First-principles data

formula & space group & theory & electrons per atom (filled shells, Ag 4d) & band centre from the Fermi level (filled shells, Ag 4d) [eV] & electrons per atom (filled shells, Al 3p) & band centre from the Fermi level (filled shells, Al 3p) [eV] \\
\hline
MgAgAl$_4$ & C2/m, no. 12 & DFT (r2SCAN) & 9.7 & -5.88 & 2.4 & -4.03 \\